When fcc VH2 is calculated with DFT (PBE), the conventional cell volume is 74.64 Å³ and the number of formula units Z is 4. When Sr2Mn2CP2 in C2/m, no. 12 is calculated with DFT (PBEsol), the conventional cell volume (Z = 2) is 240.4 Å³.